Computed values

At the HSE06, as a correction to r²SCAN+rVV10 level, the (110) face of La3AlO6 (Cmc2_1) shows a surface HSE06 ionisation potential (IP) of 5.60 eV and a surface electron affinity (EA) from the HSE06 hybrid functional of -0.22 eV.